Simulation summary

| Formula | Space group | System | Theory | Remark | Interaction energy of the pair (negative for attraction) [eV] |
|---|---|---|---|---|---|
| Be6Cd2Zn4Te11Br | P3m1 | far pair | PET-OMat-S (machine-learned potential) | - | -0.255 |
| Sc4B7C | P6/mmm | far pair | HSE06 hybrid DFT | doubtful: it includes the strain energy of another functional's geometry | -0.083 |
| triclinic BeSe8 | P1, No. 1 | distant dopant pair | PET-OMat-S+D3(BJ) (machine-learned potential) | - | -0.558 |
| orthorhombic W9Sn2Pt16 | Immm, No. 71 | close dopant pair | HISS | doubtful: it includes the strain energy of another functional's geometry | -0.228 |